Calculated properties

r²SCAN+D4 gives ThCr2Si2-type LaPd2As2 a conventional cell volume (Z = 2) of 193.8 Å³.
DFT (PBEsol) predicts that Ru2Si (space group #194) has a volume of the conventional unit cell (Z = 2) of 77.97 Å³.
PET-OMat-S (machine-learned potential) predicts that LaSc3GaN5 (space group #160) has a volume of the conventional unit cell (hexagonal axes) of 371.5 Å³ and a number of formula units Z of 3.
SevenNet-0 (machine-learned potential) gives ZrVCoSi2 (space group #119) a conventional cell volume (Z = 2) of 146.1 Å³.
HSE06 hybrid DFT gives stannic oxide (space group #14) a volume of the conventional unit cell of 289.2 Å³, a number of atoms in the cell of 24 and a volume per atom of 12.05 Å³.
RPBE gives Cs2HgSn3Se8 (space group P212121) (remark: it relaxed far from the starting structure) a cell volume (Z = 4) of 2472 Å³ and a volume per atom of 44.14 Å³.
DFT-LDA gives TaW2MoAs4 (space group #38) a unit cell volume (Z = 2) of 254.0 Å³.
MACE-MPA-0 (machine-learned potential) gives MgHf2N3I (space group #123) a volume of the unit cell (7 atoms) of 109.3 Å³.
HSE06+D3 gives alpha-beryllium hydride a unit cell volume of 258.5 Å³ and a number of formula units Z of 12.
BLYP predicts that NaSrSbCl6 (space group #149) has a volume of the unit cell of 276.8 Å³, a number of atoms in the cell of 9 and a volume per atom of 30.75 Å³.
GFN1-xTB (tight binding) gives Si4GeSn3 (space group Pmm2) a volume of the unit cell of 205.3 Å³, a number of formula units Z of 1 and a volume per atom of 25.66 Å³.
r2SCAN meta-GGA predicts that Zr2TaNb2Al15 (space group #139) has a unit cell volume (Z = 4) of 1311 Å³ and a volume per atom of 16.39 Å³.
r2SCAN meta-GGA gives K2Ti2O5 (space group Pbam) a unit-cell volume (Z = 2) of 248.0 Å³ and a volume per atom of 13.78 Å³.
DFT (PBEsol) predicts that Tl2HgSe2 (space group Pbam) has a volume of the conventional unit cell of 290.5 Å³ and a number of formula units Z of 2.
DFT (PBE) predicts that calcium sulphate (space group #31) has a volume of the unit cell (12 atoms) of 165.0 Å³.
r2SCAN meta-GGA predicts that HfNiGa2 (space group #63) has a conventional cell volume (Z = 4) of 239.8 Å³.
r²SCANh gives Li5TlO3 (space group #156) a conventional cell volume of 99.36 Å³ and a number of atoms in the cell of 9.
PET-OMat-S (machine-learned potential) predicts that Na2ZnSnS4 (space group I-42m) has a unit cell volume (16 atoms) of 409.0 Å³.
DFT (PBEsol) predicts that In4BNAs4 (space group #160) has a volume of the conventional unit cell (hexagonal axes) of 673.4 Å³, a number of atoms in the cell of 30 and a volume per atom of 22.45 Å³.
r2SCAN meta-GGA predicts that Na3CeSb2S6 (space group C2/m) has a unit-cell volume of 564.7 Å³ and a number of formula units Z of 2.
DFT-LDA gives CaNi5 (space group #191) (remark: doubtful) a unit cell volume of 75.69 Å³ and a number of formula units Z of 1.
HSE06 hybrid DFT predicts that B3AlNAs2P (space group #38) has a unit cell volume of 200.9 Å³ and a number of atoms in the cell of 16.
r2SCAN meta-GGA predicts that Y2TiO5 (space group #36) has a cell volume V of 465.9 Å³, a number of atoms in the cell of 32 and a volume per atom of 14.56 Å³.
MACE-MPA-0 (machine-learned potential) gives NbCr7 (space group #12) a unit-cell volume (Z = 2) of 203.7 Å³.
MACE-MPA-0 (machine-learned potential) gives GeSb2S4 (space group #119) a unit-cell volume (14 atoms) of 328.1 Å³.
HSE06 hybrid DFT predicts that AgCoF5 (space group #15) has a volume of the conventional unit cell (28 atoms) of 404.0 Å³ and a volume per atom of 14.43 Å³.
EAM (force field) predicts that AgAuNi10 (space group C2/m) has a unit-cell volume of 287.4 Å³ and a number of atoms in the cell of 24.
DFT (PBEsol) gives Y2ZrAl6 (space group #191) a volume of the unit cell (9 atoms) of 174.6 Å³.
r2SCAN meta-GGA gives Li3GeS2 (space group R-3m) a unit cell volume (hexagonal axes, 36 atoms) of 639.7 Å³.
HSE06 hybrid DFT gives Na2AuGaF6 (space group #12) a cell volume (Z = 2) of 297.0 Å³ and a volume per atom of 14.85 Å³.
DFT (PBEsol) predicts that Ti2Mo8AlNi (space group P-1) has a unit cell volume of 179.0 Å³ and a number of formula units Z of 1.
HSE06 hybrid DFT predicts that Cu4Ga4Si7P12S4 (space group #81) has a unit cell volume of 582.8 Å³, a number of formula units Z of 1 and a volume per atom of 18.80 Å³.